Calculated properties

compound, symmetry, theory, result
Sn2CdO2I2, C2/m, LDA, unit cell volume 325.5 Å³; number of formula units Z 2
Pb2CGe, R3m, PBEsol, "conventional cell volume (hexagonal axes, Z = 3) 297.3 Å³"
SrYNO, P4/mmm, MACE-MPA-0 (machine-learned potential), volume of the unit cell 64.55 Å³; number of formula units Z 1
LuNbO4 (lutetium niobate), C2/m, PBEsol, unit cell volume 351.5 Å³; number of formula units Z 4
Cs3Be2I7, P63, r2SCAN+rVV10, cell volume V 1101 Å³; number of formula units Z 2
NbV5Ru6, Cmmm, r2SCAN, conventional cell volume 333.6 Å³; number of atoms in the cell 24
Bi2FeSe4, C2/m, r2SCAN, cell volume V (28 atoms) 742.0 Å³
W3TeS5, Cmc21, r2SCAN+rVV10, unit cell volume 711.0 Å³; number of atoms in the cell 36
Ba2PtCu, R3m, r2SCAN, cell volume V (hexagonal axes) 443.8 Å³; number of atoms in the cell 12
Sc2Zn3Ge, Fmmm, r2SCAN, unit cell volume 820.8 Å³; number of atoms in the cell 48
Ni2SiO6, P-31m, r2SCAN+U+rVV10, volume of the conventional unit cell 72.63 Å³; number of formula units Z 1
Zn2CdTeO6, R3, r2SCAN, cell volume (hexagonal axes) 347.7 Å³; number of atoms in the cell 30
HfMo5N6, C2/m, PET-OMAD-S (machine-learned potential), unit cell volume (Z = 2) 242.4 Å³
UCoAl, P-62m, PBEsol, unit-cell volume (Z = 3) 143.1 Å³
orthoferrite TmFeO3, -, r2SCANh, conventional cell volume 216.6 Å³; number of formula units Z 4
GeNTe, C2/m, r2SCAN+rVV10, cell volume V 325.0 Å³; number of atoms in the cell 12; volume per atom 27.08 Å³